DFT results

* TlMnS₂O₈ in P-1, triclinic: r2SCAN+U electron effective mass along a direction 3° from [100] 5.8 m0
* CrNiO₃ in P-1, triclinic: r2SCAN+U electron effective mass along a direction 13° from [001] 2.5 m0, effective electron mass at 10° to the b* axis 10 m0, effective mass of electrons at an angle of 28° to [101] 14 m0
* ZnFeAs2O7 in P21/c: r2SCAN+U electron effective mass at 8° from the normal to the ab plane 0.35 m0, electron effective mass along a direction 8° from [100] 0.36 m0, me*[010] 0.39 m0
* C₁₀H₁₇Br₂N₃ in P2₁, monoclinic: r2SCAN+rVV10 me*[010] 4.0 m0
* CoBaO₂Cl in Cmcm, orthorhombic: r2SCAN+U effective electron mass in the c direction 0.84 m0, effective mass of electrons along the crystallographic a axis 3.3 m0
* C₂₆H₃₆Cd₂N₂S₆ in P-1, triclinic: r2SCAN+rVV10 effective mass of electrons at an angle of 9° to [1−11] 3.3 m0, effective electron mass at 20° to the b* axis 7.8 m0, effective mass of electrons at an angle of 10° to [10−1] 13 m0
* ZrCu₄S₄ in I-42m, tetragonal: r2SCAN in-plane electron effective mass m*ab 0.53 m0, effective electron mass in the c direction 9.5 m0
* FeCl2 in C2/m: r2SCAN+U+rVV10 me*[010] 0.85 m0, effective mass of electrons along the crystallographic a axis 6.0 m0